First-principles data

We ran HSE06 on NaLi2Rh3Te6 in R-3, #148 and found that its volume of the conventional unit cell (hexagonal axes) is 833.4 Å³ and its number of atoms in the cell is 36. We ran PET-MAD-S 1.6+D3(BJ) (machine-learned potential) on BaAlGeH in P3m1, #156 and found that its volume of the unit cell (4 atoms) is 84.55 Å³. We ran r2SCAN on hexagonal potassium bismuthide in P63/mmc, #194 and found that its unit cell volume (Z = 2) is 361.8 Å³. We ran r2SCAN+rVV10 on CaHg6Cl8 in R-3, #148 and found that its conventional cell volume (hexagonal axes, Z = 3) is 1468 Å³. When TiCr2Ge6 in C222, #21 is calculated with SevenNet-l3i5 (machine-learned potential), the unit-cell volume is 266.8 Å³ and the number of atoms in the cell is 18. We ran HISS on AuLiCu2 in P4/mmm, #123 and found that its conventional cell volume is 53.97 Å³, its number of formula units Z is 1 and its volume per atom is 13.49 Å³. We ran PBEsol on Fe4CoPd2Ni in P4/mmm, #123 and found that its cell volume (8 atoms) is 96.10 Å³. We ran r2SCAN on BaFeZnAs2 in P4/nmm, #129 and found that its unit cell volume (10 atoms) is 222.5 Å³ and its volume per atom is 22.25 Å³. We ran r2SCAN on CaEu2YbAs2O in Immm, #71 and found that its volume of the unit cell (14 atoms) is 330.3 Å³ and its volume per atom is 23.59 Å³. When FeGa in R-3m, #166 is calculated with r2SCAN, the unit cell volume (hexagonal axes) is 1036 Å³ and the number of formula units Z is 39. When antiperovskite La3AlN is calculated with PBEsol, the unit-cell volume (5 atoms) is 127.1 Å³. We ran PBE on KO4Cl in F-43m, #216 and found that its cell volume is 444.4 Å³, its number of formula units Z is 4 and its volume per atom is 18.52 Å³.